formula  symmetry  functional  remark  result
tetragonal BaNi2Sn2O7  I4/mmm  PBEsol  not the ground state  total magnetic moment per formula unit 3.77 μB
trigonal SrZn2N2  P-3m1  r2SCAN  -  total magnetic moment 0.00 μB/formula unit
hexagonal Nb2VC  P63/mmc  rSCAN  another spin order may be lower  magnetic moment 2.05 μB per formula unit
triclinic Ca4NiCo3Si8O24  P1  r2SCAN  -  net magnetisation 0.00 μB per formula unit
triclinic KCaCoF6  P1  r2SCAN  another spin order may be lower  magnetic moment per formula unit 4.00 μB
orthorhombic CsCuNiF6  Imma  r²SCAN+U  -  magnetic moment 0.00 μB per formula unit
tetragonal K2LaS4Cl  I-42d  r2SCAN  -  net magnetisation 0.00 μB per formula unit
orthorhombic TlSn2Br5  Pna21  r²SCAN+rVV10  -  magnetic moment per formula unit 0.00 μB
trigonal MnFe6In3GaTiO18  P3  r²SCAN+U  the magnetic order is undecided  total spin moment 5.00 μB per formula unit
NaLi2Sn2  I4/mmm  r2SCAN  -  total magnetic moment 0.00 μB/formula unit
tetragonal Ba2SrAu2Al2O5  I4/mmm  r2SCAN  -  net moment per formula unit 0.00 μB
Sr2YTaO6  P21/c  PBEsol  -  net moment m per formula unit 0.00 μB
orthorhombic Hf4Fe4Cu2Rh2AlIn3  Fmm2  HSE06  not the ground state  total magnetic moment 10.97 μB per formula unit
tetragonal Co2CuAl2  I4/mmm  PBEsol  another spin order may be lower  magnetic moment per formula unit 2.56 μB
Sr2LaMoO6  C2/m  r²SCAN+U  -  net moment per formula unit 0.00 μB
tetragonal Ni5BeB2  I4/mcm  r2SCAN  -  magnetic moment per formula unit 0.00 μB
HoFeAl  Amm2  r2SCAN  4f moments left out  magnetic moment 0.71 μB per formula unit
cubic TiMoCo2  Fm-3m  r2SCAN  another spin order may be lower  net moment m per formula unit 3.76 μB
orthorhombic Y5Ga2Pb13  Pmm2  r2SCAN  -  total spin moment 0.00 μB/formula unit
monoclinic Ca2FeN2  C2/m  PBEsol  not the ground state  magnetic moment per formula unit 1.97 μB
orthorhombic LuMnV2O6  Pmc21  r2SCAN  -  net magnetic moment 3.0 μB/formula unit
CaCu5-type LaCo5  P6/mmm  r2SCAN  -  magnetic moment 7.71 μB per formula unit
La12Co5Ru  C2/m  r²SCAN+rVV10  -  net magnetic moment 0.00 μB/formula unit
monoclinic FeRuGa  Pm  r2SCAN  another spin order may be lower  total magnetic moment 3.86 μB per formula unit